DFT results

1. 2H-Si₀.₅Ge₀.₅: PBEsol unit cell volume 84.89 Å³, number of atoms in the cell 4